DFT results

We ran DFT-r2SCAN on Pt2CuGa (Cmmm) and found that its unit cell volume (Z = 2) is 111.8 Å³. When trigonal In4TeSe2S (P3m1) is calculated with SevenNet-l3i5+D3(BJ) (machine-learned potential), the volume of the conventional unit cell is 243.6 Å³ and the number of formula units Z is 1. When trigonal Mn2FeCoNi2 (P3m1) is calculated with DFT-PBEsol, the volume of the conventional unit cell is 67.63 Å³ and the number of atoms in the cell is 6. We ran DFT-r2SCAN on CePt5Al2 (I4/mmm) and found that its unit-cell volume (16 atoms) is 261.1 Å³. When monoclinic YTaN2O (C2/m) is calculated with DFT-PBEsol, the volume of the unit cell is 242.8 Å³ and the number of atoms in the cell is 20. When trigonal InGa3N3As (P3m1) is calculated with DFT-HSE06, the unit cell volume is 119.3 Å³ and the number of atoms in the cell is 8. We ran r2SCAN+rVV10 on CdBr2 (R-3m) and found that its unit cell volume (hexagonal axes, Z = 6) is 517.3 Å³ and its volume per atom is 28.74 Å³. We ran rev-vdW-DF2 on orthorhombic PtGeTe (Pca21) and found that its unit cell volume is 260.0 Å³, its number of atoms in the cell is 12 and its volume per atom is 21.67 Å³. When Zn3O (C2) is calculated with DFT-r2SCAN, the unit cell volume (Z = 40) is 2131 Å³. We ran DFT-PBEsol on monoclinic Cs2NaRhI4Br2 (C2/m) and found that its cell volume (20 atoms) is 763.9 Å³. We ran DFT-r2SCAN on cubic Cs2HfI6 (Fm-3m) and found that its volume of the unit cell (Z = 4) is 1642 Å³. When trigonal K2PtF6 (P-3m1) is calculated with DFT-r2SCAN, the cell volume V (9 atoms) is 131.8 Å³. When Eu3PbO (Pm-3m) is calculated with DFT-r2SCAN, the unit cell volume (5 atoms) is 127.4 Å³. When TiTaMo4 (Cmmm) is calculated with EAM (force field), the unit cell volume (Z = 2) is 194.1 Å³ and the volume per atom is 16.17 Å³. We ran HSEsol on orthorhombic LuTaO4 (Cmc21) and found that its volume of the unit cell (Z = 4) is 306.0 Å³. When orthorhombic Ba3SrBi2S (Immm) is calculated with AM05, the cell volume V is 583.3 Å³ and the number of formula units Z is 2. When hexagonal Ba3Fe3In2 (P63/mmc) is calculated with DFT-PBE, the unit-cell volume is 464.0 Å³ and the number of atoms in the cell is 16. When rhombohedral SnAs2Se4 (R-3m) is calculated with r2SCAN+rVV10, the unit cell volume (hexagonal axes) is 503.9 Å³ and the number of atoms in the cell is 21. When TaAsO5 (P4/n) is calculated with rMS-RPBEl, the unit-cell volume is 184.3 Å³ and the number of atoms in the cell is 14. We ran PET-MAD-S 1.6 (machine-learned potential) on Ta3CN2 (Amm2) and found that its conventional cell volume (Z = 2) is 139.9 Å³. We ran SevenNet-0 (machine-learned potential) on monoclinic Co4PtNi8 (C2/m) and found that its unit cell volume is 293.9 Å³, its number of formula units Z is 2 and its volume per atom is 11.30 Å³. We ran MACE-MPA-0 (machine-learned potential) on TaAsS (P4/nmm) and found that its volume of the conventional unit cell is 98.70 Å³ and its number of atoms in the cell is 6. We ran DFT-PBE on tetragonal Li3Rh4SiB2 (P4/mbm) and found that its unit cell volume (Z = 2) is 246.4 Å³. We ran r2SCAN0 on brownmillerite Ca2Al2O5 and found that its unit cell volume is 400.0 Å³ and its number of atoms in the cell is 36. When tetragonal BaTiP2 (P4/nmm) is calculated with DFT-r2SCAN, the unit-cell volume is 205.1 Å³ and the number of atoms in the cell is 8. When tetragonal RuAl3 (P42/mnm) is calculated with DFT-r2SCAN, the cell volume V is 276.2 Å³ and the number of formula units Z is 4. When monoclinic Sc3HfZr2Ni6 (C2/m) is calculated with DFT-PBEsol, the unit cell volume (Z = 2) is 372.3 Å³. When tetragonal RuIn3 (P42/mnm) is calculated with DFT-HSE06, the unit cell volume is 357.0 Å³ and the number of atoms in the cell is 16. When tetragonal InAl4As4Sb (I-4m2) is calculated with GFN1-xTB (tight binding), the conventional cell volume is 463.8 Å³ and the number of formula units Z is 2. When tetragonal GeBiSbSe4 (I-4m2) is calculated with DFT-r2SCAN, the cell volume V (Z = 2) is 378.5 Å³ and the volume per atom is 27.04 Å³. We ran DFT-r2SCAN on tetragonal MgTiCu4In2 (P4/mmm) and found that its unit cell volume is 122.4 Å³, its number of formula units Z is 1 and its volume per atom is 15.30 Å³. When BaSrMg4Ag6 (P6/mmm) is calculated with DFT-r2SCAN, the unit cell volume (12 atoms) is 280.3 Å³.